| Crystal | Space group | System | Theory | Atomic volume [Å³/atom] |
|---|---|---|---|---|
| YPt5As | #123 | - | r2SCAN | 17.0 |
| CaCu4SbAs | Cmmm | at 12 GPa | WC | 14.9 |
| CsSbCl6 | #148 | (0001) biaxial strain, ε = +2.4% | PBEsol | 31.4 |
| NaAgCdSeS | #156 | periodic 1/1 multilayer | WC | 22.3 |
| ZrNb2Al | #123 | - | PBEsol | 18.1 |
| Sr3Rh3As2 | #62 | - | r2SCAN | 22.6 |
| La2PtGa8 | #123 | - | r2SCAN | 20.6 |
| BiGaO3 | Cm | - | HSE06 | 13.2 |
| Hf8W2Mo3Re10Zn | #12 | - | PBEsol | 17.0 |
| Sc3GaN4 | #160 | - | r2SCAN | 11.6 |
| SrCoF4 | I4/mcm | - | r²SCAN+U | 14.2 |
| Sr2BiI | #166 | - | r2SCAN | 41.4 |
| MgCd2Zn2O5 | #1 | - | SevenNet-0 (machine-learned potential) | 14.1 |
| NbRh5P | #123 | - | r2SCAN | 14.3 |
| Ba5Ta6O18 | #47 | - | r2SCAN | 13.9 |
| MoN2 | #194 | +2.4% strain applied along the [11-20] axis | PBEsol | 9.4 |